Calculated properties

Q: What does SevenNet-0 (machine-learned potential) give for Pb3MgSe2Te2 in R3m (-1% biaxial strain in the (10-10) plane) (remark: without LO-TO splitting)?
A: The highest-frequency Γ mode without LO–TO splitting is 203 cm-1.